Calculated properties

Formula  Symmetry  Theory  Remark  Result
monoclinic SnInAu₁₀  C2/m, monoclinic  PET-OMat-S (machine-learned potential)  -  minimum optical phonon frequency ω_min at the Γ point (imaginary modes negative) 31.86 cm^-1
Na2CeMnCl8  P2/m  r2SCAN+U+rVV10 shifted to the HSE06 gap  -  n(0) 1.88; optical dielectric constant 3.52; n at 589 nm 1.80; birefringence Δn at long wavelengths 0.201; birefringence at 589 nm 0.335; direct-transition absorption onset at α = 1 × 10⁴ cm⁻¹ 1.66 eV
tetragonal Ni₉Ti₂As  P4/mmm, tetragonal  r²SCAN  -  width of the hyperbolic region 0.00 eV; avg. Im ε_inter for λ from 800 to 2500 nm 49
LaY9In2  P4/mmm  r²SCAN  With all its spins parallel, the crystal lies 14 meV per spin above this order in r2SCAN, which is far less than in the model. So its spins don't follow the model, and none of these values can be relied on  Néel temperature TN 271 K; mean-field ordering temperature 524 K; Weiss constant θ 300 K; magnon energy bandwidth 822 meV